First-principles data

Compound  Space group  Theory  Result
Zn7Si3O12Te  P-43n  r²SCAN  net magnetic moment 0.00 μB per formula unit
N$_{5}$Sc$_{2}$YZr$_{2}$  R$\bar{3}$m  r²SCAN  net moment 0.00 μB/formula unit
MnSb$_{2}$Sc$_{3}$Zr$_{3}$  P$\bar{6}$2m  r²SCAN  magnetic moment 0.00 μB/formula unit
B$_{2}$CaHg$_{3}$Pt$_{6}$  P6/mmm  r²SCAN  magnetic moment per formula unit 0.00 μB